[r²SCAN+D3(BJ)] MgAt2 in P42/nmc: unit cell volume (6 atoms) = 260.6 Å³, volume per atom = 43.43 Å³
[r2SCAN] U2W in I4/mmm: volume of the conventional unit cell (6 atoms) = 113.3 Å³